Calculated properties

We ran DFT (r2SCAN) on Ta2NiOs3Rh2 [P-4m2] and found that its unit cell volume (Z = 1) is 114.5 Å³.
We ran PBEsol+D3(BJ) on BN [F-43m, No. 216] and found that its unit cell volume is 46.44 Å³ and its number of atoms in the cell is 8.
We ran DFT (r2SCAN) on HgPbF6 [R-3, No. 148] and found that its unit cell volume (hexagonal axes) is 383.8 Å³ and its number of formula units Z is 3.
When PbGe4SiN8 [R3m] is calculated with DFT-PBEsol, the unit cell volume (hexagonal axes, 42 atoms) is 442.5 Å³ and the volume per atom is 10.53 Å³.
When Zn2STe [R3m, No. 160] is calculated with DFT-PBEsol, the unit cell volume (hexagonal axes) is 281.1 Å³ and the number of formula units Z is 3.
We ran DFT (r2SCAN) on Ru2FeSn [Fm-3m] and found that its unit cell volume (16 atoms) is 236.5 Å³ and its volume per atom is 14.78 Å³.
We ran DFT (r2SCAN) on ZrNpSrO6 [P-31c, No. 163] and found that its unit cell volume (18 atoms) is 282.8 Å³.
When GaAlNP [P3m1] is calculated with DFT-PBEsol, the unit cell volume (Z = 1) is 60.12 Å³ and the volume per atom is 15.03 Å³.
When MgZnTi2O6 [P-1] is calculated with DFT (r2SCAN), the unit cell volume is 205.4 Å³ and the number of atoms in the cell is 20.
We ran r2SCAN+SOC on AlNb2SiGe [Imm2, No. 44] and found that its unit cell volume (10 atoms) is 158.8 Å³.
We ran DFT (r2SCAN) on La3V2N6 [I4/mmm] and found that its unit cell volume is 304.3 Å³ and its number of atoms in the cell is 22.
We ran DFT (r2SCAN) on Sr3YFeN4 [P21/m] and found that its unit cell volume (72 atoms) is 1307 Å³.